Simulation summary

Task: estimate the HSE result for C16H15NO3 (P-1).
Answer: calculated smallest valence-to-conduction band separation at the same k-point 3.29 eV and calculated band gap including spin-orbit coupling 3.29 eV

Q: What does r²SCAN give for Cu$_4$Pt$_4$Rh (I4/mmm)?
A: The reflectivity at 450 nm is 59 %, the reflectivity at 550 nm is 69 %, the reflectivity at 633 nm is 74 % and the reflectivity at 650 nm is 74 %.